DFT results

ScAu on a 4H-SiC(0001) substrate / r²SCAN with HSE06 band edges (remark: this method failed its lab check) / Schottky barrier Φn: 1.48 eV / Schottky barrier Φp: 1.66 eV
Si (silicon), In_Si–C_Si center / HSE (remark: shallow levels aren't counted) / most positive stable net charge: 0 e / minimum stable defect charge q: -1 e
NH4CuPO4·H2O [Pmn21] / r²SCAN+U+rVV10 / abs(CQ) for Cu: 147 MHz / highest pure quadrupole resonance frequency of copper: 73.5 MHz / principal EFG component Vzz at the P site: -0.68 ×10²¹ V/m² / P-site field-gradient asymmetry parameter: 0.01
Al1 Pd1 Si2 Sr1 [I-4m2] / r²SCAN / DOS at EF: 0.24 per eV per atom